Calculated properties

FeIr8 (I4/mmm, #139) (biaxially strained by +3% in the (001) plane) was studied in GGA-PBEsol, where its magnetization M equals 0.2 μB per atom. Within r²SCAN, PaPdGa4Ge (P4/mmm, #123) is found to have a magnetization M of 0.0 μB per atom. Within r²SCAN+rVV10, ordered Ba0.5Ca0.5O2 (C2/m, #12) is found to have a magnetization M of 0.0 μB per atom. RbTc(PO4)2 (C2/m, #12) was studied in r²SCAN, where its magnetization M equals 0.2 μB per atom. Sr2Pd (Pnma, #62) was studied in r²SCAN+rVV10, where its magnetization M equals 0.0 μB per atom. Hf5Co6Zn (Immm) was studied in r²SCAN, where its magnetization M equals 0.3 μB per atom. CsRbNbI6 (C2, #5) was studied in r²SCAN+rVV10, where its magnetization M equals 0.1 μB per atom. Within rev-vdW-DF2, Hg3S2O7 (C2, #5) is found to have a magnetization M of 0.0 μB per atom. Within r²SCAN, HfV2Al4 (I4/mmm, #139) is found to have a magnetization M of 0.0 μB per atom. Bi2Sn3Te6 (R-3m) was studied in HSE06+D3, where its magnetization M equals 0.0 μB per atom. beryllium sulfide (Cmc21, #36) was studied in HSE, where its magnetization M equals 0.0 μB per atom. TaFe5C (P4/mmm, #123) was studied in r²SCAN, where its magnetization M equals 1.9 μB per atom. NaCa11Mg32Rh16 (P4mm, #99) was studied in r²SCAN, where its magnetization M equals 0.0 μB per atom. ordered GeTe0.875Se0.125 (R3m, #160) was studied in r²SCAN+D4, where its magnetization M equals 0.0 μB per atom. Fe4NiPt4 (I4/mmm, #139) was studied in r²SCAN, where its magnetization M equals 1.7 μB per atom. Mn3Co4Sn (I4/mmm, #139) was studied in r²SCAN, where its magnetization M equals 1.6 μB per atom.